Simulation summary

[DFT-r2SCAN] Rb₄KPd₃F₁₂ (Im3̄m, cubic): convex hull distance ΔE_hull = 35 meV atom⁻¹, crystal binding energy relative to isolated atoms = 3.61 eV atom⁻¹, N(E_F) = 0.34 per eV per atom, γ_band = 15.8 mJ/(mol K²), ρ = 4.60 g/cm3